| compound | symmetry | method | remark | relative energy vs. the R-3 polymorph [meV per atom] |
|---|---|---|---|---|
| F6 K1 Ta1 | R-3m, rhombohedral | HSE06 | doubtful: it includes the strain energy of another functional's geometry | 31.22 |